Computed values

formula & space group & functional & formation energy per atom [eV atom⁻¹] \\
\hline
PtAt₂Br₂ & Cmmm, #65 & r2SCAN+rVV10 & -0.23 \\